At the r2SCAN meta-GGA level, cubic molybdenum ruthenium germanide MoRuGe in F-43m shows a unit cell volume (Z = 4) of 200.3 Å³ and a volume per atom of 16.69 Å³.
According to HISS+SOC, Sc2Al3 in P4/m has a volume of the unit cell of 186.9 Å³, a number of formula units Z of 2 and a volume per atom of 18.69 Å³.
According to r2SCAN+rVV10, orthorhombic cesium erbium zinc selenide CsErZnSe3 in Cmcm has a cell volume of 698.2 Å³ and a number of atoms in the cell of 24.
At the r2SCANh level, hexagonal strontium bismuth aluminum oxide Sr3Bi2Al2O3 in P6_3 shows a cell volume of 500.0 Å³, a number of formula units Z of 2 and a volume per atom of 25.00 Å³.
According to r2SCAN+SOC, orthorhombic Sc3CP in Cmcm has a unit cell volume (Z = 4) of 332.8 Å³.
According to PET-OMAD-S (machine-learned potential), CuAl3 in Pm-3m has a unit cell volume of 58.83 Å³ and a number of formula units Z of 1.
At the DFT (PBEsol) level, rhombohedral calcium titanium oxide CaTiO3 in R-3 shows a volume of the unit cell (hexagonal axes, 30 atoms) of 358.0 Å³.
At the r2SCAN meta-GGA level, tetragonal barium zinc americium sulfide BaZnAm2S5 in I4/mcm shows a unit cell volume (Z = 4) of 828.0 Å³.
At the r2SCAN+rVV10 level, monoclinic SnCF8 in Cm shows a conventional cell volume of 1041 Å³ and a number of atoms in the cell of 80.
At the HSE06 hybrid DFT level, tetragonal gold cadmium tin telluride Au2CdSnTe4 in I-42m shows a unit-cell volume of 531.7 Å³, a number of formula units Z of 2 and a volume per atom of 33.23 Å³.
At the PET-OMat-S (machine-learned potential) level, PbWO5 in Cm shows a volume of the unit cell (14 atoms) of 220.4 Å³.
At the vdW-DF2 level, monoclinic rhodium bromide RhBr3 in C2/m shows a volume of the conventional unit cell of 464.9 Å³ and a number of formula units Z of 4.
At the HSE06 hybrid DFT level, monoclinic SiSe2 in C2 shows a unit cell volume (24 atoms) of 792.2 Å³.
According to HSE06 hybrid DFT, CsFeF6 in R-3m has a cell volume V (hexagonal axes) of 439.8 Å³, a number of formula units Z of 3 and a volume per atom of 18.33 Å³.
According to r2SCAN meta-GGA, cubic intermetallic ScCoPdGa in F-43m has a volume of the conventional unit cell of 237.8 Å³ and a number of formula units Z of 4.
At the r2SCAN+D3(BJ) level, VPt2S6 in P-3m1 shows a unit-cell volume (9 atoms) of 164.9 Å³.
At the r2SCAN meta-GGA level, beta-HfMo2O8 in C2/c shows a unit-cell volume of 568.0 Å³ and a number of formula units Z of 4.
According to revPBE, Ga2Sn2S5 in Pna21 has a unit-cell volume (Z = 4) of 953.6 Å³.
At the r2SCAN meta-GGA level, tetragonal intermetallic VCrRh6 in P4/mmm shows a volume of the unit cell (Z = 1) of 107.9 Å³.
At the revPBE level, tetragonal LaOCl in P4/nmm shows a unit cell volume of 123.4 Å³ and a number of atoms in the cell of 6.
According to DFT (PBE), orthorhombic AlGa2PAs2 in Imm2 has a cell volume V (12 atoms) of 272.1 Å³.
At the r2SCAN meta-GGA level, orthorhombic strontium platinum silicide Sr2Pt3Si5 in Ibam shows a volume of the unit cell (Z = 4) of 725.2 Å³.
According to DFT (PBE), trigonal gallium aluminum antimonide GaAlSb2 in P3m1 has a unit-cell volume of 120.5 Å³ and a number of formula units Z of 1.
At the PET-OMAD-S (machine-learned potential) level, matlockite PbFCl shows a unit cell volume (6 atoms) of 119.2 Å³.